First-principles data

Task: estimate the DFT-r2SCAN result for Li2 O1 (Fm-3m).
Answer: Li–O nearest-neighbor distance 1.98 angstrom

Q: What does DFT-PBEsol give for Cd1 Mn4 Se4 Te1 (Cm) (remark: not the ground state)?
A: The volume per atom is 26.4 Å³ per atom.

Task: estimate the DFT-r2SCAN result for Cl1 Hg1 La1 O2 (P2_1/m).
Answer: Cl quadrupolar coupling magnitude 6.45 MHz and position of the highest-frequency peak in the chlorine NQR spectrum 3.45 MHz

Q: What does r²SCAN+U give for Ca2 Mn1 O6 Pa1 (P2_1/c)?
A: The separation of the two highest valence bands in the VBM spin channel is 0.02 eV.

Task: estimate the DD-RSH-CAM with spin-orbit coupling result for As1 Li1 Sr1 (Pnma).
Answer: calculated VBM–CBM gap 1.81 eV

Q: What does r²SCAN+rVV10 give for Ge1 Se2 (Fdd2) (300 K)?
A: The median velocity of phonons carrying heat along the best-conducting direction is 0.95 km/s and the median relaxation time τ of the heat carriers in the direction of maximum thermal conductivity is 4.0 ps.

Task: estimate the DFT (LDA) result for Y2Ag2Mg2Ga (Cm) (remark: doubtful: it includes the strain energy of another functional's geometry).
Answer: formation energy -0.33 eV/atom

Q: What does DFT-r2SCAN give for the (100) surface of ZnB4O7 (Cmcm) (ending in O over B)?
A: The calculated surface band gap is 5.21 eV.